DFT results

| crystal | space group | theory | energy above hull [meV/atom] | cohesive energy [eV/atom] | states at Fermi level [per eV per atom] | unenhanced Sommerfeld coefficient [mJ/(mol K²)] | density [g/cm³] |
|---|---|---|---|---|---|---|---|
| Pd4In3Al | P4/mmm | r2SCAN | 23 | 4.04 | 0.31 | 5.76 | 9.94 |